Simulation summary

CuPd₂Sn [Pmmn, #59]
functional: r²SCAN
energy of formation: -0.4 eV per atom

F₃Li₃Ni₂O₂ [I4/mmm, #139]
functional: r²SCAN+U
energy of formation: -2.4 eV per atom

IOsSe [P3̄m1, #164], non-spin-polarized
functional: optB86b-vdW
energy of formation: 0.2 eV per atom

cubic scandium fluoride
functional: r²SCAN+D4
energy of formation: -4.3 eV per atom
expt.: formation enthalpy = -389.4 kcal/mol (298 K)